We ran r2SCAN+rVV10 on PbBi2O4 (R-3m) and found that its volume of the unit cell (hexagonal axes) is 406.3 Å³, its number of atoms in the cell is 21 and its volume per atom is 19.35 Å³.
We ran DFT (PBEsol) on MgAuTa<sub>2</sub> (P4/mmm, No. 123) and found that its volume of the unit cell is 71.01 Å³ and its number of formula units Z is 1.
We ran DFT (r2SCAN) on Au<sub>3</sub>NbTa (Cmcm, No. 63) and found that its volume of the unit cell (Z = 4) is 348.2 Å³.
When MgBe3O4 (Cm) is calculated with DFT (LDA), the volume of the unit cell is 126.5 Å³, the number of atoms in the cell is 16 and the volume per atom is 7.907 Å³.
When C<sub>4</sub>H<sub>6</sub>N<sub>2</sub>O<sub>7</sub>SSr (P-1, No. 2) is calculated with r2SCAN+rVV10, the volume of the unit cell is 453.2 Å³ and the number of atoms in the cell is 42.
We ran r2SCAN+rVV10 on NbSn<sub>2</sub>Te<sub>6</sub> (C2/m, No. 12) and found that its volume of the unit cell is 555.6 Å³, its number of atoms in the cell is 18 and its volume per atom is 30.87 Å³.
When Cu<sub>4</sub>HgHf (F-43m, No. 216) is calculated with DFT (LDA), the volume of the unit cell (24 atoms) is 320.7 Å³ and the volume per atom is 13.36 Å³.
We ran PET-MAD-S 1.6 (machine-learned potential) on Pd<sub>2</sub>Nb (Immm, No. 71) and found that its volume of the unit cell is 93.84 Å³ and its number of formula units Z is 2.
We ran DFT (LDA) on Cd<sub>2</sub>NiC<sub>10</sub>N<sub>4</sub>O<sub>8</sub>H<sub>14</sub>Cl<sub>4</sub> (P-1, No. 2) and found that its volume of the unit cell (Z = 1) is 476.7 Å³.
When ZrSi2N4 (P-3m1) is calculated with DFT (r2SCAN), the volume of the unit cell is 78.89 Å³, the number of atoms in the cell is 7 and the volume per atom is 11.27 Å³.
We ran DFT (r2SCAN) on Ni<sub>7</sub>V<sub>3</sub> (C2/m, No. 12) and found that its volume of the unit cell (Z = 2) is 220.8 Å³.
When thenardite (sodium sulphate) is calculated with DFT (LDA), the volume of the unit cell is 665.3 Å³ and the number of formula units Z is 8.